First-principles data

formula	space group	method	net magnetic moment [μB per formula unit]
B32PN31	Imm2, orthorhombic	HSE06+D3	0.00